Simulation summary

Compound & Symmetry & Functional & Result \\
\hline
La4MgCo & F-43m & r²SCAN & Co quadrupolar coupling constant C$_{Q}$ (absolute value) 50.1 MHz; maximum cobalt nuclear quadrupole resonance (NQR) frequency 10.7 MHz \\
Mg2NbCo5B2 & P4/mbm & r²SCAN & Nb quadrupolar coupling constant C$_{Q}$ (absolute value) 24.8 MHz; maximum niobium nuclear quadrupole resonance (NQR) frequency 4.13 MHz; EFG V$_{zz}$ (B) -0.34 ×10²¹ V/m²; quadrupole asymmetry parameter for boron 0.07; B quadrupolar coupling constant C$_{Q}$ (absolute value) 0.331 MHz; maximum boron nuclear quadrupole resonance (NQR) frequency 0.166 MHz \\
ScAuGe & #62 & r²SCAN & Ge quadrupolar coupling constant C$_{Q}$ (absolute value) 40.4 MHz; maximum germanium nuclear quadrupole resonance (NQR) frequency 6.66 MHz \\
LaCu$_{2}$In$_{5}$ & #71 & r²SCAN & Cu quadrupolar coupling constant C$_{Q}$ (absolute value) 4.49 MHz; maximum copper nuclear quadrupole resonance (NQR) frequency 2.33 MHz \\
Mg2ZrPt9 & P4/mmm & r²SCAN & Zr quadrupolar coupling constant C$_{Q}$ (absolute value) 2.13 MHz; maximum zirconium nuclear quadrupole resonance (NQR) frequency 0.639 MHz \\
RbTlCu$_{2}$I$_{4}$ & #23 & r²SCAN+rVV10 & I quadrupolar coupling constant C$_{Q}$ (absolute value) 454 MHz; maximum iodine nuclear quadrupole resonance (NQR) frequency 130 MHz \\
TiMn$_{4}$Sn & #216 & r²SCAN & Mn quadrupolar coupling constant C$_{Q}$ (absolute value) 40.9 MHz; maximum manganese nuclear quadrupole resonance (NQR) frequency 11.7 MHz; EFG V$_{zz}$ (Sn) -1.90 ×10²¹ V/m²; quadrupole asymmetry parameter for tin 0.00 \\
SrBi$_{4}$Fe$_{4}$TiO$_{15}$ & #8 & r²SCAN+U & Ti quadrupolar coupling constant C$_{Q}$ (absolute value) 18.3 MHz; maximum titanium nuclear quadrupole resonance (NQR) frequency 3.89 MHz \\